Simulation summary

PbBr2, sheet, bilayer, 180° twist, Br on top of Pb; optB88-vdW; calculated smallest direct gap 2.783 eV
KNbO3 [R-3]; HSE06, of the electrons alone, at long wavelengths; birefringence 0.286; refractive index 1.838; vs measured: KNbO3 (Amm2): refractive index = 2.3; KNbO3 (orthorhombic, Amm2): size of the birefringence = 0.1323 (single crystal, at 1064 nm)
CaHfBr6 [P-31m]; derived from HSE06 and from r2SCAN's bands with HSE06's correction to the gap (with spin-orbit coupling); calculated band gap with spin-orbit coupling 3.71 eV
YCuSn [P63mc]; linear response in PBEsol; electron-phonon coupling λ 0.08
rock-salt CaO, ε_biax = +2.4% in the (001) plane; DFT (r2SCAN); calculated smallest direct gap 4.556 eV; vs measured: unstrained CaO (NaCl type, Fm-3m): smallest direct gap = 6.88 eV (single crystal, 2 K, direct gap at X point)
Be [P6_3/mmc], P = 4.5 GPa; PET-OMAD-S (machine-learned potential); bulk modulus 138 GPa; vs measured: Be (hexagonal, P63/mmc) at ambient pressure: bulk modulus = 115.7 GPa (single crystal, 200 K, Reuss value from single-crystal elastic constants)
2H-LiNbSe2; r2SCAN+rVV10; density 5.95 g/cm³; energy above competing phases -33 meV/atom; cohesive energy 4.70 eV/atom
rock-salt CaS [Fm-3m], +1.6% biaxial strain in the (111) plane; DFT (r2SCAN); energy relative to the unstrained cell 4.143 meV/atom; mean in-plane stress, positive in tension 1.825 GPa
Tl4SnTe3 [I4/mcm]; HSE06 with spin-orbit coupling; spin splitting at the conduction edge in HSE06 0.000 meV; band gap with spin-orbit coupling in HSE06 0.09 eV; spin splitting at the valence edge in HSE06 0.000 meV; Rashba coefficient of the conduction edge in HSE06 0.00 eV Å; Rashba coefficient of the valence edge in HSE06 0.00 eV Å; excess of the least direct gap over the band gap with spin-orbit coupling in HSE06 0.00 eV
InGaN2 [P-4m2], +1.2% uniaxial strain along [001]; SevenNet-0 (machine-learned potential); volume 13.9 Å³/atom
ZrTaCu2 [P-6m2]; PET-OMAD-S (machine-learned potential); formation energy 0.23 eV/atom
CsKBi4 [P-6m2]; DFT (r2SCAN); volume 37.7 Å³/atom